crystal, symmetry, theory, mean distance from the Be site to its 4 nearest neighbours [Å]
BeZn3Hg2S5Se, Cm, HSE06 hybrid DFT, 2.230